formula & space group & theory & result \\
\hline
Ta4Ru5Ga & P4/mmm & DFT-r2SCAN & unscreened plasma energy of free electrons 4.04 eV; least unscreened plasma energy over polarisations 1.57 eV; lowest plasmon 16.54 eV; sunlight absorbed by an opaque piece 44 %; daylight through a 10 nm film 18 %; width of hyperbolic range 0.17 eV \\
Zr6C2O & Pnnm & DFT-r2SCAN & unscreened plasma energy of free electrons 2.14 eV; least unscreened plasma energy over polarisations 1.71 eV; lowest plasmon 17.02 eV; plasmonic quality −ε1/ε2 at 633 nm 0.01; sunlight absorbed by an opaque piece 48 %; daylight through a 10 nm film 35 % \\
La2In3Ga & Pmm2 & DFT-r2SCAN & unscreened plasma energy of free electrons 3.50 eV; least unscreened plasma energy over polarisations 3.06 eV; lowest plasmon 11.86 eV; sunlight absorbed by an opaque piece 50 %; daylight through a 10 nm film 31 %; width of hyperbolic range 0.00 eV \\
NbPtSi & P-62m & DFT-r2SCAN & unscreened plasma energy of free electrons 2.61 eV; least unscreened plasma energy over polarisations 2.49 eV; lowest plasmon 21.21 eV; sunlight absorbed by an opaque piece 47 %; daylight through a 10 nm film 22 %; width of hyperbolic range 0.00 eV \\
Ba2PtIn3 & Cm & DFT-r2SCAN & unscreened plasma energy of free electrons 2.52 eV; least unscreened plasma energy over polarisations 1.62 eV; lowest plasmon 10.17 eV; plasmonic quality −ε1/ε2 at 633 nm 0.07; sunlight absorbed by an opaque piece 44 %; daylight through a 10 nm film 33 % \\
YMgPt2Ga2 & P-3m1 & DFT-r2SCAN & unscreened plasma energy of free electrons 6.09 eV; least unscreened plasma energy over polarisations 5.54 eV; lowest plasmon 14.29 eV; plasmonic quality −ε1/ε2 at 633 nm 0.79; sunlight absorbed by an opaque piece 34 %; daylight through a 10 nm film 47 % \\
TiPt7Si2 & I4/mmm & DFT-r2SCAN & unscreened plasma energy of free electrons 4.16 eV; least unscreened plasma energy over polarisations 3.45 eV; lowest plasmon 18.01 eV; sunlight absorbed by an opaque piece 41 %; daylight through a 10 nm film 14 %; width of hyperbolic range 0.00 eV \\
La4AsSe3 & Pm-3m & r2SCAN+rVV10 & unscreened plasma energy of free electrons 4.64 eV; lowest plasmon 1.76 eV; width of clear window above plasmon 0.00 eV; sunlight absorbed by an opaque piece 52 %; daylight through a 10 nm film 68 %; mean interband ε2 from 800 to 2500 nm 2.0 \\
Ca2IrZn3 & R-3m & DFT-r2SCAN & unscreened plasma energy of free electrons 4.44 eV; least unscreened plasma energy over polarisations 4.29 eV; lowest plasmon 11.98 eV; plasmonic quality −ε1/ε2 at 633 nm 0.58; sunlight absorbed by an opaque piece 37 %; daylight through a 10 nm film 32 % \\
MgHf3Co4 & R-3m & DFT-r2SCAN & unscreened plasma energy of free electrons 3.92 eV; least unscreened plasma energy over polarisations 3.86 eV; lowest plasmon 17.69 eV; sunlight absorbed by an opaque piece 50 %; daylight through a 10 nm film 24 %; width of hyperbolic range 0.00 eV \\
Zr6RhBi & Pm-3 & DFT-r2SCAN & unscreened plasma energy of free electrons 3.04 eV; lowest plasmon 16.47 eV; plasmonic quality −ε1/ε2 at 633 nm 0.59; sunlight absorbed by an opaque piece 34 %; daylight through a 10 nm film 23 %; mean interband ε2 from 800 to 2500 nm 56 \\
Mg4HfPt15 & P4/mmm & DFT-r2SCAN & unscreened plasma energy of free electrons 4.77 eV; least unscreened plasma energy over polarisations 3.81 eV; lowest plasmon 21.06 eV; sunlight absorbed by an opaque piece 35 %; daylight through a 10 nm film 14 %; width of hyperbolic range 0.00 eV \\
Mg2Hf3Pt3 & P63/mcm & DFT-r2SCAN & unscreened plasma energy of free electrons 3.35 eV; least unscreened plasma energy over polarisations 3.27 eV; lowest plasmon 14.71 eV; plasmonic quality −ε1/ε2 at 633 nm 0.17; sunlight absorbed by an opaque piece 42 %; daylight through a 10 nm film 23 % \\
Hf3Pd3Al2 & P63/mcm & DFT-r2SCAN & unscreened plasma energy of free electrons 2.79 eV; least unscreened plasma energy over polarisations 2.32 eV; lowest plasmon 15.71 eV; sunlight absorbed by an opaque piece 43 %; daylight through a 10 nm film 18 %; width of hyperbolic range 0.00 eV \\
Sc3RhAl3Sn2 & P-62m & DFT-r2SCAN & unscreened plasma energy of free electrons 2.95 eV; lowest plasmon 15.08 eV; sunlight absorbed by an opaque piece 51 %; daylight through a 10 nm film 24 %; width of hyperbolic range 0.00 eV; mean interband ε2 from 800 to 2500 nm 18 \\
CaAgGe & Imm2 & DFT-r2SCAN & unscreened plasma energy of free electrons 3.11 eV; least unscreened plasma energy over polarisations 2.91 eV; lowest plasmon 12.09 eV; interband onset 0.34 eV; sunlight absorbed by an opaque piece 53 %; daylight through a 10 nm film 17 % \\
Ni3Sn & P63/mmc & DFT-r2SCAN & unscreened plasma energy of free electrons 4.03 eV; least unscreened plasma energy over polarisations 3.28 eV; lowest plasmon 15.71 eV; plasmonic quality −ε1/ε2 at 633 nm 0.33; sunlight absorbed by an opaque piece 38 %; daylight through a 10 nm film 29 % \\
C15 ZrFe2 & Fd-3m & DFT-r2SCAN & unscreened plasma energy of free electrons 3.79 eV; lowest plasmon 17.38 eV; plasmonic quality −ε1/ε2 at 633 nm 0.06; sunlight absorbed by an opaque piece 41 %; daylight through a 10 nm film 17 %; mean interband ε2 from 800 to 2500 nm 34 \\
Fe3Co2Ni3 & Immm & DFT-r2SCAN & unscreened plasma energy of free electrons 6.62 eV; least unscreened plasma energy over polarisations 6.52 eV; lowest plasmon 11.89 eV; plasmonic quality −ε1/ε2 at 633 nm 0.28; sunlight absorbed by an opaque piece 33 %; daylight through a 10 nm film 19 % \\
CaNi5In7 & Imm2 & DFT-r2SCAN & unscreened plasma energy of free electrons 3.31 eV; least unscreened plasma energy over polarisations 2.96 eV; lowest plasmon 12.65 eV; sunlight absorbed by an opaque piece 40 %; daylight through a 10 nm film 26 %; width of hyperbolic range 0.00 eV \\
PtAu8Zn2 & C2/m & DFT-r2SCAN & unscreened plasma energy of free electrons 7.31 eV; least unscreened plasma energy over polarisations 7.07 eV; plasmonic quality −ε1/ε2 at 633 nm 1.1; sunlight absorbed by an opaque piece 26 %; daylight through a 10 nm film 38 %; width of hyperbolic range 0.00 eV \\
Pd4Pt4Ga & I4/mmm & DFT-r2SCAN & unscreened plasma energy of free electrons 5.87 eV; least unscreened plasma energy over polarisations 5.63 eV; plasmonic quality −ε1/ε2 at 633 nm 0.89; sunlight absorbed by an opaque piece 25 %; daylight through a 10 nm film 22 %; width of hyperbolic range 0.00 eV \\
Ca2Pd4BiSb3 & P-4m2 & DFT-r2SCAN & unscreened plasma energy of free electrons 4.07 eV; least unscreened plasma energy over polarisations 3.76 eV; lowest plasmon 13.03 eV; plasmonic quality −ε1/ε2 at 633 nm 1.0; sunlight absorbed by an opaque piece 39 %; daylight through a 10 nm film 55 % \\
BaMgAs2 & I4/mmm & r2SCAN+rVV10 & unscreened plasma energy of free electrons 3.86 eV; least unscreened plasma energy over polarisations 0.11 eV; lowest plasmon 2.02 eV; width of clear window above plasmon 0.32 eV; sunlight absorbed by an opaque piece 52 %; daylight through a 10 nm film 80 % \\